Calculated properties

Within r2SCAN+rVV10, C3H15Mo3N3S4 in P-1 is found to have a 2p orbital population per N atom (occupied states) of 3.8, an occupied N 2p band centre relative to the VBM of -6.16 eV, a 1s orbital population per H atom (occupied states) of 0.5, an occupied H 1s band centre relative to the VBM of -5.95 eV, a 4d orbital population per Mo atom (occupied states) of 4.7 and an occupied Mo 4d band centre relative to the VBM of -1.79 eV. Within r2SCAN, NaSc(CN₂)₂ in Pbcn is found to have a 3d orbital population per Sc atom (occupied states) of 1.3, an occupied Sc 3d band centre relative to the VBM of -3.57 eV, a 2p orbital population per C atom (occupied states) of 1.9, an occupied C 2p band centre relative to the VBM of -4.67 eV, a 2p orbital population per N atom (occupied states) of 4.0 and an occupied N 2p band centre relative to the VBM of -3.21 eV. Ba₃Pt₂Bi₃ in Cmcm was studied in r2SCAN+rVV10, where its 5p orbital population per Ba atom (occupied states) equals 6.0, its centroid of the occupied Ba 5p PDOS (E_F = 0) equals -13.68 eV, its 5d orbital population per Pt atom (occupied states) equals 9.3, its centroid of the occupied Pt 5d PDOS (E_F = 0) equals -2.67 eV, its 6s orbital population per Bi atom (occupied states) equals 1.8 and its centroid of the occupied Bi 6s PDOS (E_F = 0) equals -10.77 eV. Within r2SCAN, LaZrNi₈B₂ in P6/mmm is found to have a 3d orbital population per Ni atom (occupied states) of 8.8, a centroid of the occupied Ni 3d PDOS (E_F = 0) of -2.29 eV, a 2p orbital population per B atom (occupied states) of 2.8 and a centroid of the occupied B 2p PDOS (E_F = 0) of -4.85 eV.